- Ni6SnTeSe (I4mm, tetragonal): r²SCAN spontaneous magnetization 0.024 T, spin polarization at the Fermi level 19 %
- BaMgAu2Sn (I-4m2, tetragonal): r²SCAN wavelength of the dip in R(λ) 470 nm, dip reflectance 50 %
- ZnRuO4 (P2/c), at 600 K: r²SCAN phononic part of the thermal conductivity for heat flow along the crystallographic a axis 2.3 W m-1 K-1, lattice thermal conductivity along the b axis 1.9 W m-1 K-1, κ_lat (c axis) 3.9 W m-1 K-1
- C4H12Cu3Mo2N2O10 (P-1, triclinic): r2SCAN+U+rVV10 elastic stiffness C44 30.1 GPa, elastic stiffness C55 25.9 GPa, elastic stiffness C66 29.2 GPa, elastic stiffness C14 -1.5 GPa, elastic stiffness C15 10.3 GPa, elastic stiffness C16 -6.1 GPa
- Ce3CoAlS7 (P63, hexagonal): r²SCAN Ce magnetic moment 0.89 μ_B, Co magnetic moment 2.21 μ_B
- PdPt3Cu6 (P21/m, monoclinic): r²SCAN 4d-projected electron count per Pd site in the occupied bands 9.5, normalized first moment of the occupied Pd 4d projected density of states about E_F -2.64 eV, 5d-projected electron count per Pt site in the occupied bands 9.2, normalized first moment of the occupied Pt 5d projected density of states about E_F -3.09 eV, 3d-projected electron count per Cu site in the occupied bands 9.8, normalized first moment of the occupied Cu 3d projected density of states about E_F -2.38 eV
- Cs2HgFeBr6 (I4/mmm, tetragonal): r2SCAN+U+rVV10 formation energy per atom -1.25 eV per atom
- In2S (Cmcm): HSE06 calculated energy gap 0.00 eV
- PdGa5Al3O14 (P1): r²SCAN volume 9.4 Å^3/atom
- La2Ni15Cu2 (R-3m, rhombohedral): r²SCAN plasma energy 2.69 eV, rms Fermi velocity ⟨v_F²⟩^(1/2) 1.85 ×10⁵ m/s, ρ·λ 17.9 ×10⁻¹⁶ Ω m², spin polarization P of the electric current 55 %
- TiBe12 (I4/mmm, tetragonal): optB88-vdW magnetization M 0.00 μ_B/atom
- CaAu3Ga2 (C2/m, monoclinic): r²SCAN worst-axis resistivity scaling figure of merit ρ_0 × λ 32.8 ×10⁻¹⁶ Ω m²
- Hf2TiS4Se2 (P3m1, trigonal): HSE06+D3 calculated energy gap 0.73 eV
- BaFeCl4 (I4122, tetragonal): r2SCAN+U+rVV10 volume 32.0 Å^3/atom
- SrMo2O6 (Pnma, orthorhombic): r²SCAN density ρ 5.36 g/cm³, decomposition energy ΔE_d (compound minus competing phases) 84 meV per atom, atomization energy per atom 5.81 eV per atom, DOS at the Fermi level 0.19 per eV per atom
- CaAuGa2 (Cmcm): r²SCAN g(E_F) 0.27 per eV per atom
- MoAs (P-6m2, hexagonal): r²SCAN plasma energy 4.99 eV, rms Fermi velocity ⟨v_F²⟩^(1/2) 6.06 ×10⁵ m/s, ρ·λ 12.7 ×10⁻¹⁶ Ω m², ħω_p,min 4.73 eV, maximum Drude plasma frequency 5.48 eV, resistivity scaling figure of merit ρλ for the best axis 10.6 ×10⁻¹⁶ Ω m²
- wurtzite BP: r2SCAN + spin-orbit coupling Seebeck coefficient along a at zero doping and T = 600 K -3 μV/K, Seebeck coefficient along a at zero doping and T = 900 K -96 μV/K, Seebeck coefficient S_c of the undoped material at 600 K -436 μV/K, Seebeck coefficient S_c of the undoped material at 900 K -274 μV/K
- Yb2Cu4As3 (P-62m, hexagonal): r²SCAN average Yb Bader charge 1.45 e, average Cu Bader charge 0.06 e, average As Bader charge -1.05 e
- GdYCBr2 (P3m1, trigonal): r2SCAN+rVV10 conduction-band effective mass 0.46 m_e
- SrMgAg5 (100) (I-4m2, tetragonal), thickness t = 10.8 Å: HISS work function Φ 3.77 eV
- Zn5Se3STe (Cm, monoclinic), +1% (001) biaxial strain: r²SCAN E(ε) − E(0) 1.245 meV per atom, ⟨σ_∥⟩ (tension positive) 0.854 GPa
- HfRu2In (Fm-3m, cubic): rSCAN N(E) within ~0.2 eV of E_F 0.972 states/eV per atom, mean Fermi speed 3.062 10⁵ m/s
- TaRh3 (0001) (R-3m, rhombohedral), thickness t = 4.4 Å: r2SCAN+SOC work function Φ 4.87 eV